First-principles data

With r²SCAN+rVV10, we obtain for an Au (001) coating on VN (110) an interfacial work of separation of 2.27 J/m2, an interfacial work of adhesion (bounded above by 2γ of the metal) of 2.27 J/m2 and an interface distance d$_{int}$ of 2.25 Å. Calculations on Tl(0001) on Sc-ended ScB2(0001) (aluminium diboride structure) with r²SCAN+rVV10 yield an interfacial work of separation of 1.74 J/m2, an interfacial work of adhesion (bounded above by 2γ of the metal) of 0.94 J/m2, a contact angle of 0 degrees and an interface distance d$_{int}$ of 2.59 Å. With r²SCAN+rVV10, we obtain for Im-3m Li(110) on P63/mmc Ru2B3(10-10) an interfacial work of separation of 2.70 J/m2, a d$_{min}$ (film–substrate) of 2.24 Å and a contact potential V$_{c}$ of -1.84 eV. Calculations on Ti$_{5}$Si$_{4}$ (001) (P4$_{1}$2$_{1}$2) on a W (100) (Im-3m) substrate with r²SCAN+rVV10 yield an interfacial work of separation of 5.29 J/m2, a d$_{min}$ (film–substrate) of 2.47 Å and a contact potential V$_{c}$ of -0.387 eV. Calculations on La$_{2}$O$_{2}$S (0001) (P-3m1) on an Y$_{2}$SiO$_{5}$ (10-1) (C2/c) substrate with r²SCAN+rVV10 yield an interfacial work of separation of 1.10 J/m2, a d$_{min}$ (film–substrate) of 2.07 Å and an interfacial dipole shift of -1.05 eV. Calculations on P-31m BaSb2O6(11-20) on Cmce LaOS(201) with r²SCAN+rVV10 yield an interfacial work of separation of 1.56 J/m2, a d$_{min}$ (film–substrate) of 1.96 Å and an interfacial dipole shift of 0.48 eV. With r²SCAN+rVV10, we obtain for SrF$_{2}$ (111) (Fm-3m) on a Sb$_{2}$TeSe$_{2}$ (0001) (R3m) substrate, lattice match 2 an interfacial work of separation of 0.229 J/m2 and a d$_{min}$ (film–substrate) of 3.06 Å. With r²SCAN+rVV10, we obtain for HfSe$_{3}$ (101) (P2$_{1}$/m) on a Sb$_{2}$Se$_{3}$ (100) (Pnma) substrate an interfacial work of separation of 0.21 J/m2, a d$_{min}$ (film–substrate) of 2.83 Å and an interfacial dipole shift of 0.28 eV.